{"compound": "Mn3TiO8", "space_group": "P63mc", "system": "at 600 K", "method": "r2SCAN+U", "intragrain lattice thermal conductivity along a for a grain size of 100 nm [W m⁻¹ K⁻¹]": 6.8, "lattice thermal conductivity along the b axis within a single 100 nm grain [W m⁻¹ K⁻¹]": 6.8, "lattice thermal conductivity κL of an individual 100 nm crystallite along the c axis [W m⁻¹ K⁻¹]": 4.2}
{"compound": "CaNbO3", "space_group": "Pnma", "method": "PBEsol+DMFT at 600 K", "magnetic-ion character at the poorer band edge in DMFT, set to 0 if gapless or if a wide band determines the gap [%]": 0.00}
{"compound": "Bi2S6O21", "space_group": "P-1", "system": "(10-1) surface, ending in O over O (out of S2O2), O, O, S2O (out of S2O2) and 2 O, from the bulk band edges", "method": "HSE06", "surface electron affinity χ [eV]": 3.73}
{"compound": "tetragonal Co4Si", "space_group": "#87", "method": "r2SCAN", "maximum ρλ over the transport axes [×10⁻¹⁶ Ω m²]": 8.97, "degree of spin polarization of the current [%]": 71}